Crystal, Space group, Method, Cell volume V [Å³], Number of atoms in the cell
TaRh4Zn3, P4/mmm, DFT-r2SCAN, 111.0, 8